Computed values

With r²SCAN, we obtain for La2NTeF (I-4m2) a vibrational entropy S_vib at T = 50 K of 23.0 J/(mol K), a vibrational entropy S_vib at T = 100 K of 61.5 J/(mol K), a vibrational entropy S_vib at T = 200 K of 121.5 J/(mol K), a vibrational entropy S_vib at T = 298 K of 164.0 J/(mol K), a vibrational entropy S_vib at T = 600 K of 246.0 J/(mol K) and a vibrational entropy S_vib at T = 1000 K of 308.5 J/(mol K).

With r²SCAN, we obtain for Cs₂PaF₇ (C2/c) a vibrational entropy S_vib at T = 50 K of 54 J/(mol K), a vibrational entropy S_vib at T = 100 K of 128 J/(mol K), a vibrational entropy S_vib at T = 200 K of 247 J/(mol K), a vibrational entropy S_vib at T = 298 K of 332 J/(mol K), a vibrational entropy S_vib at T = 600 K of 496 J/(mol K) and a vibrational entropy S_vib at T = 1000 K of 621 J/(mol K).

Calculations on Nb3Br8 (P-3m1) with r2SCAN+rVV10 yield a vibrational entropy S_vib at T = 50 K of 47 J/(mol K), a vibrational entropy S_vib at T = 100 K of 141 J/(mol K), a vibrational entropy S_vib at T = 200 K of 292 J/(mol K), a vibrational entropy S_vib at T = 298 K of 393 J/(mol K), a vibrational entropy S_vib at T = 600 K of 579 J/(mol K) and a vibrational entropy S_vib at T = 1000 K of 717 J/(mol K).

With r²SCAN, we obtain for BaTi₆O₁₃ (P-1) a vibrational entropy S_vib at T = 50 K of 20 J/(mol K), a vibrational entropy S_vib at T = 100 K of 78 J/(mol K), a vibrational entropy S_vib at T = 200 K of 222 J/(mol K), a vibrational entropy S_vib at T = 298 K of 354 J/(mol K), a vibrational entropy S_vib at T = 600 K of 650 J/(mol K) and a vibrational entropy S_vib at T = 1000 K of 892 J/(mol K).